LaRuSi3 (space group I4mm) by ab initio molecular dynamics (r2SCAN, at a learned potential's melting point) -> volume of the crystal at the calculated melting point, by ab initio dynamics 19.13 Å³ per atom
Ni1 P1 V1 (space group Pnma), Al at infinite dilution by r2SCAN (remark: it replaces P; with a chemical potential of -1.81 eV for the replaced atom) -> heat of solution from its element -0.20 eV
Br4 Cs1 Ti1 (space group C2/c) by r2SCAN+U+rVV10 -> energy above hull 82 meV/atom, density 3.71 g/cm³
Cu7 Sc6 Zn16 (space group Fm3̄m) by r2SCAN -> mean Bader basin volume (Sc) 13.0 Å³, mean Bader basin volume (Cu) 15.0 Å³, mean Bader basin volume (Zn) 15.6 Å³